Computed values

LaWN<sub>3</sub> (space group Pmc2<sub>1</sub>, No. 26) / PBEsol / conventional cell volume 126.9 Å³ / number of atoms in the cell 10 / volume per atom 12.69 Å³
ZnCdS<sub>2</sub> (space group P-4m2, No. 115) / PET-OMAD-S (machine-learned potential) / conventional cell volume (4 atoms) 87.36 Å³ / volume per atom 21.84 Å³
Na<sub>3</sub>CoO<sub>4</sub> (space group I-42m, No. 121) / r2SCAN / conventional cell volume (16 atoms) 216.3 Å³
Mg<sub>4</sub>SnB<sub>2</sub> (space group C2/m, No. 12) / r2SCAN / conventional cell volume (112 atoms) 1872 Å³
Cs<sub>2</sub>Rb<sub>2</sub>Br<sub>3</sub>I (space group Cmmm, No. 65) / r2SCAN / conventional cell volume 765.2 Å³ / number of formula units Z 2 / volume per atom 47.83 Å³
K<sub>2</sub>InH<sub>5</sub> (space group P4/mmm, No. 123) / r2SCAN / conventional cell volume (8 atoms) 140.4 Å³
body-centered cubic V / LDA / conventional cell volume 25.04 Å³ / number of atoms in the cell 2
Cs<sub>3</sub>TaTe<sub>4</sub> (space group Pnma, No. 62) / r²SCAN+rVV10 / conventional cell volume (Z = 4) 1466 Å³ / volume per atom 45.81 Å³
GaHfO<sub>2</sub>(BO<sub>3</sub>) (space group Cc, No. 9) / r2SCAN / conventional cell volume 683.5 Å³ / number of atoms in the cell 64
polar orthorhombic HfO<sub>2</sub> (space group Pca2<sub>1</sub>, No. 29) / OFR2 / conventional cell volume 130.7 Å³ / number of formula units Z 4
TaWSe<sub>2</sub>S<sub>2</sub> (space group P-6m2, No. 187) / r2SCAN / conventional cell volume (6 atoms) 126.4 Å³ / volume per atom 21.06 Å³
KSi<sub>3</sub>P<sub>3</sub> (space group Pnma, No. 62) / PET-OMAD-S (machine-learned potential) / conventional cell volume (Z = 4) 629.0 Å³